formula	space group	theory	result
C6H15AgF6N3P	#2	r2SCAN+rVV10	CBM effective mass 1.70 m_e
Al3Pd4Zr	#166	r2SCAN	bandwidth of hyperbolic dispersion 0.00 eV; interband ε2 averaged over 800–2500 nm 35